Computed values

At the r²SCAN level, Co4Pt [#74] shows a magnetisation μ_0M of 1.57 T and a spin polarization of the density of states at the Fermi level of -59 %.

At the GGA-PBEsol level, BeHg3Te4 [I-42m] shows a formation energy from the elements of -0.18 eV/atom.

At the rVV10 level, Sb4TeSe5 [Cm] shows a B_0 of 37 GPa.

According to r²SCAN, the EuGa(100) surface [#12] (outermost layer Eu, subsurface Eu and 2 Ga) has an isotropic surface stress f (tensile positive) of 0.4 N/m.